Simulation summary

| Formula | Symmetry | Case | Theory | Result |
|---|---|---|---|---|
| Al5NiRu4 | C2/m | cell parameters taken from Ru4NiSi5 | r²SCAN | B_0 275 GPa |
| Ti4Pd4Au | I4/mmm | - | r²SCAN | electric field gradient (EFG) V_zz at titanium nuclei -0.71 ×10²¹ V/m²; asymmetry parameter η of the Ti EFG tensor 0.35; modulus of the titanium nuclear quadrupole coupling e²Qq/h 4.22 MHz; highest pure quadrupole resonance frequency of titanium 0.892 MHz; electric field gradient (EFG) V_zz at palladium nuclei -3.25 ×10²¹ V/m²; asymmetry parameter η of the Pd EFG tensor 0.37 |